Computed values

[r2SCAN+rVV10 with HSE06 band edges] 4H SiC (10-10)/enargite Cu3AsS4 (110) interface: ΔE_v (SiC relative to Cu3AsS4) = -0.66 eV, ΔE_c (SiC relative to Cu3AsS4) = 1.51 eV
[r2SCAN+rVV10 with HSE06 band edges] orthorhombic Sr2Nb2O7 (010)/tetragonal HgCdTe2 (100) [zincblende (110)] interface: ΔE_v (Sr2Nb2O7 relative to HgCdTe2) = -2.36 eV, ΔE_c (Sr2Nb2O7 relative to HgCdTe2) = 1.26 eV